| Compound | Symmetry | Functional | Result |
|---|---|---|---|
| KAgBa2Sb2 | P-6m2 | DFT (PBEsol) | cell volume 411.0 Å³; number of atoms in the cell 12 |
| Fe5Ir4 | I4/mmm | r2SCAN meta-GGA | unit cell volume (18 atoms) 237.6 Å³; volume per atom 13.20 Å³ |
| Re2AlSi2 | I4/mmm | vdW-DF-cx | unit cell volume 133.9 Å³; number of atoms in the cell 10 |
| K2NaPaTe4 | P2/m | r²SCAN+rVV10 | unit cell volume 286.2 Å³; number of atoms in the cell 8 |
| Nb3Ni2 | I4/mmm | DFT (PBEsol) | unit cell volume 147.7 Å³; number of atoms in the cell 10 |
| CaMn2SnO6 | P21 | r²SCAN+U | cell volume V 219.4 Å³; number of formula units Z 2 |
| 1T-hafnium diselenide | P-3m1 | CHGNet 0.3.0+D3(BJ) (machine-learned potential) | volume of the conventional unit cell 71.66 Å³; number of atoms in the cell 3; volume per atom 23.89 Å³ |
| Ba2Cu7S6 | Amm2 | r2SCAN meta-GGA | conventional cell volume 557.1 Å³; number of formula units Z 2 |
| L12 AuCu3 | - | DFT (PBE) | cell volume (4 atoms) 54.09 Å³; volume per atom 13.52 Å³ |
| Li3CmSb2 | P-3m1 | r2SCAN meta-GGA | unit-cell volume (6 atoms) 131.7 Å³ |
| Pb3Tc4O12 | P4/mmm | r2SCAN meta-GGA | unit-cell volume 242.2 Å³; number of atoms in the cell 19; volume per atom 12.75 Å³ |
| KCaTiCl6 | C2/c | r²SCAN+U+rVV10 | unit cell volume (Z = 4) 1023 Å³ |
| Pa3NpN7 | Cmcm | r2SCAN meta-GGA | volume of the unit cell (Z = 4) 618.2 Å³; volume per atom 14.05 Å³ |
| Fe6GaSn | Fm-3m | DFT (PBE) | cell volume V 416.0 Å³; number of atoms in the cell 32 |
| BaLaNiRuO6 | Cm | r²SCAN+U | volume of the conventional unit cell 252.0 Å³; number of formula units Z 2 |
| LaYAl2O6 | P4/mmm | DFT (PBEsol) | volume of the unit cell (Z = 1) 103.3 Å³; volume per atom 10.33 Å³ |